Q: What does DFT-r2SCAN give for Mg₃Al₂B₁₀ (P6/mmm)?
A: The total spin moment is 0.00 μB per formula unit.

Q: What does DFT-PBE give for Y₂O₂Se (P-3m1)?
A: The total magnetization per formula unit is 0.00 μ_B.

Q: What does r²SCAN+D4 give for ZrNbTe4 (Cmcm)?
A: The magnetic moment is 0.00 μB/formula unit.

Q: What does DFT-r2SCAN give for RbAgCu₂F₆ (P4/nbm)?
A: The net magnetic moment is 0.00 μB/formula unit.

Task: estimate the r²SCAN+U result for BiMg30MnO32 (P4/mmm).
Answer: magnetic moment per formula unit 0.00 μB

Q: What does DFT-PBEsol give for NiAs₂O₆ (P-31m) (remark: other calculations of this phase find no net moment)?
A: The net magnetic moment is 2.00 μB per formula unit.

Q: What does DFT-r2SCAN give for LuZrPt₂Pb (P4₂/mnm)?
A: The total magnetization per formula unit is 0.00 μ_B.

Q: What does DFT-r2SCAN give for Fe₂Sb (P4/nmm)?
A: The total magnetic moment is 0.00 μB/formula unit.